Np2PH2Se (space group P-3m1) / r²SCAN / volume 16.7 Å³ per atom
Au4Ag3CdIn (space group P-1, No. 2), ordering with P-1 symmetry, 67% of pairs unlike / GGA-PBEsol / volume 17.5 Å³ per atom